First-principles data

With SCAN, we obtain for HfN (#194) a unit cell volume of 45.48 Å³ and a number of formula units Z of 2.
Calculations on HfTi7N4 (Imm2) with MACE-MPA-0 (machine-learned potential) yield a unit cell volume of 306.6 Å³ and a number of atoms in the cell of 24.
Calculations on Rh₅Ir₃ (#25) with r2SCAN meta-GGA yield a unit cell volume (8 atoms) of 111.2 Å³ and a volume per atom of 13.90 Å³.
Calculations on CaYAuAg (#216) with DFT-LDA yield a unit cell volume of 349.1 Å³ and a number of atoms in the cell of 16.
Calculations on CaGaC (#129) with DFT (PBEsol) yield a unit cell volume of 102.2 Å³, a number of atoms in the cell of 6 and a volume per atom of 17.03 Å³.
With rVV10, we obtain for C₂₀H₁₈ (#5) a unit cell volume of 661.1 Å³ and a number of atoms in the cell of 76.
Calculations on delafossite InCuO₂ (#166) with r2SCAN meta-GGA yield a unit cell volume (hexagonal axes, Z = 3) of 164.1 Å³.
With r²SCAN+rVV10, we obtain for Bi₂SF₄ (#36) a unit cell volume of 459.2 Å³, a number of formula units Z of 4 and a volume per atom of 16.40 Å³.
With DFT (PBEsol), we obtain for Zr₂TiN₂O (#139) a unit cell volume of 133.5 Å³, a number of atoms in the cell of 12 and a volume per atom of 11.12 Å³.
Calculations on B11 TiAu with DFT-LDA yield a unit cell volume (Z = 2) of 64.41 Å³.
With r2SCAN meta-GGA, we obtain for Rb₂AmTe₃O₁₂ (#166) a unit cell volume (hexagonal axes, 54 atoms) of 869.9 Å³.
Calculations on ScAl₃Ge₂Se₂ (#139) with SevenNet-0 (machine-learned potential) yield a unit cell volume of 314.4 Å³ and a number of formula units Z of 2.
With TPSS, we obtain for Li5GaO4 (P2/m) a unit cell volume (10 atoms) of 83.51 Å³.
With CHGNet 0.3.0 (machine-learned potential), we obtain for WTi2VO8 (P2/m) a unit cell volume (12 atoms) of 134.1 Å³.
Calculations on LaV₂Si₂C (#123) with r2SCAN meta-GGA yield a unit cell volume of 93.54 Å³ and a number of atoms in the cell of 6.
Calculations on Li₂TlAsI₆ (#148) with HSE06 hybrid DFT yield a unit cell volume (hexagonal axes, 30 atoms) of 1148 Å³ and a volume per atom of 38.28 Å³.
Calculations on Cs₂HgGeSe₄ (#121) with r²SCAN+rVV10+SOC yield a unit cell volume (Z = 2) of 509.8 Å³.
With RPBE, we obtain for Al3As2Sb (P3m1) a unit cell volume (6 atoms) of 159.1 Å³.
Calculations on CaPtIn6 (P4/mmm) with optPBE-vdW yield a unit cell volume (Z = 1) of 213.9 Å³.
Calculations on Sr₄CrFeO₆ (#12) with vdW-DF2 (remark: doubtful) yield a unit cell volume (Z = 2) of 375.6 Å³.
With r²SCAN+rVV10, we obtain for C₁₄H₂₀N₂O (#2) a unit cell volume (74 atoms) of 564.6 Å³ and a volume per atom of 7.630 Å³.
Calculations on WMo₃Se₇Te (#156) with GFN1-xTB (tight binding) yield a unit cell volume of 235.1 Å³ and a number of formula units Z of 1.
With MACE-MPA-0 (machine-learned potential), we obtain for LaCuS₂ (#166) a unit cell volume (hexagonal axes, Z = 3) of 363.8 Å³.
Calculations on LaIrZn (#189) with DFT (PBEsol) yield a unit cell volume (Z = 3) of 181.2 Å³.